Calculated properties

Zr₃Hf₅Si₈ (No. 6) by PET-MAD-S 1.6 (machine-learned potential) -> unit cell volume 275.4 Å³, number of formula units Z 1, volume per atom 17.21 Å³
PdAu₆In (No. 69) by PBEsol -> cell volume V (32 atoms) 545.5 Å³
PdIn (No. 221) by HSEsol -> volume of the unit cell 33.82 Å³, number of formula units Z 1, volume per atom 16.91 Å³
LiAuS (No. 70) by PET-OMat-S+D3(BJ) (machine-learned potential) -> cell volume V 866.0 Å³, number of atoms in the cell 48
α-dilithium oxide by PBEsol -> volume of the unit cell (Z = 4) 96.13 Å³
Mg2CaZnO4 (Pmm2) by rigid-ion Morse (force field) -> cell volume V (8 atoms) 84.88 Å³, volume per atom 10.61 Å³
Ba2(AsO4)F (C2/m) by r2SCAN -> cell volume V 2664 Å³, number of formula units Z 20, volume per atom 16.65 Å³
SnIr₃O₈ (No. 71) by r2SCAN -> volume of the conventional unit cell 264.3 Å³, number of atoms in the cell 24
Cu₄Si (No. 87) by PBEsol -> unit cell volume (Z = 2) 114.7 Å³
AgCoIn₂Bi₂ (No. 22) by PET-OMat-S (machine-learned potential) -> unit cell volume 551.6 Å³, number of atoms in the cell 24
TaSi₃C₂Ge₂ (No. 156) by PBE -> conventional cell volume (Z = 1) 121.1 Å³
Mn₃Co₂ (No. 15) by r2SCAN -> volume of the unit cell 203.0 Å³, number of atoms in the cell 20
KTiF₄ (No. 63) by r2SCAN+U -> unit cell volume 379.9 Å³, number of formula units Z 4
NbSe₂H (No. 160) by LDA -> volume of the conventional unit cell (hexagonal axes) 192.7 Å³, number of atoms in the cell 12
AuCu₃ (No. 187) by EAM (force field) -> cell volume 54.09 Å³, number of atoms in the cell 4, volume per atom 13.52 Å³
La2Ni2In (P4/mbm) by PBEsol -> unit-cell volume (Z = 2) 215.6 Å³, volume per atom 21.56 Å³
galenobismutite (PbBi₂S₄) by rev-vdW-DF2 -> unit-cell volume (28 atoms) 702.0 Å³
Hf₃SnSe₈ (No. 164) by LDA -> cell volume (12 atoms) 286.8 Å³, volume per atom 23.90 Å³
Cs₂AuBr (No. 160) by PET-MAD-S 1.6 (machine-learned potential) -> conventional cell volume (hexagonal axes) 571.0 Å³, number of formula units Z 3
CaY₂O₄ (No. 62) by HSE06 -> volume of the conventional unit cell 387.0 Å³, number of atoms in the cell 28, volume per atom 13.82 Å³
antifluorite Na2S (Fm-3m) by LDA -> cell volume (Z = 4) 260.5 Å³
ScGaAl₂N₄ (No. 10) by PET-MAD-S 1.6 (machine-learned potential) -> unit cell volume 74.13 Å³, number of formula units Z 1
Mg₄Te₃S (No. 215) by vdW-DF2 -> unit cell volume 264.0 Å³, number of atoms in the cell 8, volume per atom 33.00 Å³
Ti₂NbAl₅ (No. 47) by HSE12s -> volume of the unit cell 127.1 Å³, number of formula units Z 1
SrAuSi₃ (No. 107) by BEEF-vdW -> conventional cell volume (10 atoms) 198.3 Å³
TaWO₄ (No. 65) by PBE -> unit cell volume 137.6 Å³, number of formula units Z 2, volume per atom 11.46 Å³
Nb₄CS₃ (No. 156) by r2SCAN -> unit cell volume (16 atoms) 236.7 Å³, volume per atom 14.79 Å³
InGaBiF (No. 186) by PBE+D3(BJ) -> conventional cell volume 222.9 Å³, number of formula units Z 2
CsN₃ (caesium azide) (No. 166) by LDA -> unit cell volume (hexagonal axes) 297.2 Å³, number of formula units Z 3
Sn4Si4Te9S3 (P1) by rVV10 -> cell volume 639.1 Å³, number of atoms in the cell 20
KV₃O₇ (No. 59) by r2SCAN+U -> volume of the unit cell (22 atoms) 327.4 Å³
Tl₂TeO₃ (thallium(I) tellurite) (No. 2) by r2SCAN -> unit-cell volume 520.3 Å³, number of atoms in the cell 24, volume per atom 21.68 Å³